First-principles data

We ran DFT-HSE06 on a substitutional Sc impurity at the Si site complexed with a substitutional Al impurity at the Si site in 4H-silicon carbide [P63mc, No. 186] and found that its net magnetic moment of the defect with charge -1 is 1 μ_B and its net magnetic moment of the defect with charge -2 is 0 μ_B. When a random substitutional alloy of Cu2Cd0.5Mn0.5GeS4 [Pmn21, No. 31] is calculated with DFT-r2SCAN, the enthalpy of mixing is 1.3 meV atom⁻¹, the ΔH_mix/[x(1 − x)] is 0.041 eV per shared site, the net magnetic spin moment μ_spin is 0.00 μB/atom, the density ρ is 4.40 g/cm³ and the volume in excess of the Vegard's law prediction is 0.0 %.